DFT results

[r2SCAN meta-GGA] orthorhombic Ga₂SnO₄(100) surface (space group Ama2, #40), top layer a half-occupied layer of SnO, then O, from the bulk band edges: surface electron affinity = 3.30 eV
[r2SCAN meta-GGA] orthorhombic Pt₃Zn₅ (space group Cmmm, #65): shear modulus = 56.8 GPa, E-modulus = 153 GPa, Poisson's coefficient ν = 0.35, theoretical density = 13.4 g/cc, bulk modulus B = 170 GPa, universal anisotropy factor A_U = 0.48